Calculated properties

| formula | symmetry | functional | remark | result |
|---|---|---|---|---|
| Gd2RhPd3Sn2 | Pn-3m | DFT-PBE | - | unit-cell volume 315.2 Å³; number of formula units Z 2 |
| Cd1 Cs1 F3 | P63/mmc | DFT-r2SCAN | - | unit-cell volume 216.5 Å³; number of formula units Z 2 |
| P1 S2 Se1 Y4 | P2/m | DFT-r2SCAN | - | unit-cell volume 178.3 Å³; number of formula units Z 1 |
| Au | Im-3m | EAM (force field) | - | unit-cell volume (2 atoms) 34.51 Å³ |
| Co8 Mg1 Sc3 | R3m | DFT-r2SCAN | - | unit-cell volume (hexagonal axes) 489.2 Å³; number of atoms in the cell 36 |
| O1 P2 Zr2 | C2/m | PET-MAD-S 1.6 (machine-learned potential) | - | unit-cell volume 378.2 Å³; number of formula units Z 4; volume per atom 18.91 Å³ |
| Ag1 Ti2 | I4/mmm | vdW-DF2 | - | unit-cell volume 110.8 Å³; number of atoms in the cell 6 |
| Si1 Sn1 Y1 | Fdd2 | HISS | - | unit-cell volume (Z = 8) 572.3 Å³; volume per atom 23.85 Å³ |
| Na2 S4 Sr1 Zn2 | C2/m | DFT-r2SCAN | - | unit-cell volume (Z = 2) 423.0 Å³; volume per atom 23.50 Å³ |
| Pb | Fm-3m | DFT-PBE | - | unit-cell volume (4 atoms) 127.3 Å³ |
| Cd1 Mg1 O6 Sn2 | Amm2 | DFT-HSE06 | - | unit-cell volume 228.8 Å³; number of formula units Z 2; volume per atom 11.44 Å³ |
| As2 Ge3 Te6 | R-3m | vdW-DF3-opt2 | - | unit-cell volume (hexagonal axes) 896.9 Å³; number of atoms in the cell 33; volume per atom 27.18 Å³ |
| S1 Sc4 Se5 | Pm | DFT-PBEsol | - | unit-cell volume 232.8 Å³; number of atoms in the cell 10; volume per atom 23.28 Å³ |
| Mg3Hf2Ni2 | Cmmm | DFT-r2SCAN | - | unit-cell volume 262.9 Å³; number of formula units Z 2 |
| UCo2Ge2 | I4/mmm | DFT-HSE06 | doubtful | unit-cell volume (10 atoms) 168.1 Å³ |
| Cd1 Ge1 Li2 O4 | I-4 | DFT-r2SCAN | - | unit-cell volume (16 atoms) 189.9 Å³ |